Calculated properties

* CaY2O2 in I4/mmm: r2SCAN+rVV10 interband ε$_2$ at 3 eV 0.76, interband ε$_2$ at 5 eV 3.4
* Ba2Se in P-3m1: r2SCAN+rVV10 interband ε$_2$ at 3 eV 2.3, interband ε$_2$ at 5 eV 4.6
* NaCl-type AsTh: r2SCAN+rVV10 interband ε$_2$ at 0.5 eV 18, interband ε$_2$ at 0.75 eV 8.3, interband ε$_2$ at 1 eV 4.0, interband ε$_2$ at 1.25 eV 2.4, interband ε$_2$ at 1.5 eV 2.4, interband ε$_2$ at 2 eV 3.5
* TaNi3Se4 in P-43m: r2SCAN meta-GGA interband ε$_2$ at 3 eV 7.9, interband ε$_2$ at 5 eV 2.0
* Mg8AgIn2 in P4/mmm: r2SCAN meta-GGA interband ε$_2$ at 3 eV 5.0, interband ε$_2$ at 5 eV 0.93
* CaAlSn in Pnma: r2SCAN meta-GGA interband ε$_2$ at 0.5 eV 36, interband ε$_2$ at 0.75 eV 30, interband ε$_2$ at 1 eV 26, interband ε$_2$ at 1.25 eV 28, interband ε$_2$ at 1.5 eV 29, interband ε$_2$ at 2 eV 20
* Sc$_4$IrPt$_3$ intermetallic in Pmmm: r2SCAN meta-GGA interband ε$_2$ at 3 eV 3.9, interband ε$_2$ at 5 eV 18
* tantalum germanide (Ta$_3$Ge$_2$) in P4/mbm: r2SCAN meta-GGA interband ε$_2$ at 0.5 eV 66, interband ε$_2$ at 0.75 eV 43, interband ε$_2$ at 1 eV 41, interband ε$_2$ at 1.25 eV 33, interband ε$_2$ at 1.5 eV 29, interband ε$_2$ at 2 eV 24
* NbZn$_{15}$ intermetallic in P$\bar{6}$m2: r2SCAN meta-GGA interband ε$_2$ at 0.5 eV 125, interband ε$_2$ at 0.75 eV 77, interband ε$_2$ at 1 eV 49, interband ε$_2$ at 1.25 eV 47, interband ε$_2$ at 1.5 eV 39, interband ε$_2$ at 2 eV 33
* Po$_2$SSb$_2$ in R$\bar{3}$m: r2SCAN+rVV10 interband ε$_2$ at 3 eV 21, interband ε$_2$ at 5 eV 2.6
* AgSn intermetallic in P2$_1$/m: r2SCAN meta-GGA interband ε$_2$ at 3 eV 10, interband ε$_2$ at 5 eV 3.5
* Hf$_4$Mn$_3$Ru intermetallic in P4/mmm: r2SCAN meta-GGA interband ε$_2$ at 3 eV 21, interband ε$_2$ at 5 eV 12
* manganese cobalt nitride (MnCo$_3$N) in Pm$\bar{3}$m: r2SCAN meta-GGA interband ε$_2$ at 3 eV 20, interband ε$_2$ at 5 eV 8.4
* yttrium iron gallium boride (YFe$_2$Ga$_2$B) in P4/mmm: r2SCAN meta-GGA interband ε$_2$ at 0.5 eV 77, interband ε$_2$ at 0.75 eV 45, interband ε$_2$ at 1 eV 32, interband ε$_2$ at 1.25 eV 22, interband ε$_2$ at 1.5 eV 18, interband ε$_2$ at 2 eV 14
* GeLaSY in R3m: r2SCAN+rVV10 interband ε$_2$ at 3 eV 8.5, interband ε$_2$ at 5 eV 7.0
* fcc La in Fm-3m: r2SCAN meta-GGA interband ε$_2$ at 3 eV 7.2, interband ε$_2$ at 5 eV 2.7
* NiCuZn2 in Cmmm: r2SCAN meta-GGA interband ε$_2$ at 3 eV 12, interband ε$_2$ at 5 eV 8.6
* Eu$_2$HN in R$\bar{3}$m: r2SCAN meta-GGA interband ε$_2$ at 0.5 eV 21, interband ε$_2$ at 0.75 eV 13, interband ε$_2$ at 1 eV 8.0, interband ε$_2$ at 1.25 eV 7.8, interband ε$_2$ at 1.5 eV 6.7, interband ε$_2$ at 2 eV 1.8
* TiPdPt14 in P4/mmm: r2SCAN meta-GGA interband ε$_2$ at 0.5 eV 175, interband ε$_2$ at 0.75 eV 101, interband ε$_2$ at 1 eV 58, interband ε$_2$ at 1.25 eV 42, interband ε$_2$ at 1.5 eV 41, interband ε$_2$ at 2 eV 28
* lanthanum ruthenium iridium boride (LaRuIrB$_2$) in I$\bar{4}$m2: r2SCAN meta-GGA interband ε$_2$ at 0.5 eV 41, interband ε$_2$ at 0.75 eV 21, interband ε$_2$ at 1 eV 15, interband ε$_2$ at 1.25 eV 13, interband ε$_2$ at 1.5 eV 10, interband ε$_2$ at 2 eV 13
* LaAgZn intermetallic in Imm2: r2SCAN meta-GGA interband ε$_2$ at 0.5 eV 127, interband ε$_2$ at 0.75 eV 66, interband ε$_2$ at 1 eV 38, interband ε$_2$ at 1.25 eV 28, interband ε$_2$ at 1.5 eV 25, interband ε$_2$ at 2 eV 14
* Heusler Cu$_2$InMn: r2SCAN meta-GGA interband ε$_2$ at 3 eV 11, interband ε$_2$ at 5 eV 8.4
* TaCuGaAl in Pmmm: r2SCAN meta-GGA interband ε$_2$ at 0.5 eV 18, interband ε$_2$ at 0.75 eV 14, interband ε$_2$ at 1 eV 11, interband ε$_2$ at 1.25 eV 12, interband ε$_2$ at 1.5 eV 15, interband ε$_2$ at 2 eV 16
* zirconium nickel silicide (Zr$_2$Ni$_3$Si$_5$) in Ibam: r2SCAN meta-GGA interband ε$_2$ at 3 eV 17, interband ε$_2$ at 5 eV 12
* Mn$_3$NiIr$_4$ intermetallic in Pmmm: r2SCAN meta-GGA interband ε$_2$ at 0.5 eV 93, interband ε$_2$ at 0.75 eV 66, interband ε$_2$ at 1 eV 48, interband ε$_2$ at 1.25 eV 38, interband ε$_2$ at 1.5 eV 34, interband ε$_2$ at 2 eV 39
* Y$_2$Ru$_3$Sn$_5$ intermetallic in Ibam: r2SCAN meta-GGA interband ε$_2$ at 0.5 eV 33, interband ε$_2$ at 0.75 eV 31, interband ε$_2$ at 1 eV 22, interband ε$_2$ at 1.25 eV 19, interband ε$_2$ at 1.5 eV 16, interband ε$_2$ at 2 eV 19
* gold indium gallium telluride (Au$_2$InGaTe$_4$) in I$\bar{4}$: r2SCAN+rVV10 interband ε$_2$ at 0.5 eV 3.7, interband ε$_2$ at 0.75 eV 3.9, interband ε$_2$ at 1 eV 4.7, interband ε$_2$ at 1.25 eV 7.1, interband ε$_2$ at 1.5 eV 13, interband ε$_2$ at 2 eV 9.7
* YPd$_9$Ag$_2$ intermetallic in P4/mmm: r2SCAN meta-GGA interband ε$_2$ at 3 eV 12, interband ε$_2$ at 5 eV 6.5
* CCl$_2$La$_4$N in P2/m: r2SCAN meta-GGA interband ε$_2$ at 0.5 eV 25, interband ε$_2$ at 0.75 eV 24, interband ε$_2$ at 1 eV 14, interband ε$_2$ at 1.25 eV 11, interband ε$_2$ at 1.5 eV 11, interband ε$_2$ at 2 eV 4.2
* lanthanum rhodium selenide (La$_2$RhSe) in R$\bar{3}$m: r2SCAN+rVV10 interband ε$_2$ at 3 eV 13, interband ε$_2$ at 5 eV 10
* La$_3$Cu$_2$Ga$_7$ intermetallic in R$\bar{3}$m: r2SCAN meta-GGA interband ε$_2$ at 0.5 eV 42, interband ε$_2$ at 0.75 eV 36, interband ε$_2$ at 1 eV 44, interband ε$_2$ at 1.25 eV 46, interband ε$_2$ at 1.5 eV 42, interband ε$_2$ at 2 eV 31
* ZrPdZn$_2$ intermetallic in Pmmn: r2SCAN meta-GGA interband ε$_2$ at 0.5 eV 19, interband ε$_2$ at 0.75 eV 22, interband ε$_2$ at 1 eV 28, interband ε$_2$ at 1.25 eV 29, interband ε$_2$ at 1.5 eV 23, interband ε$_2$ at 2 eV 22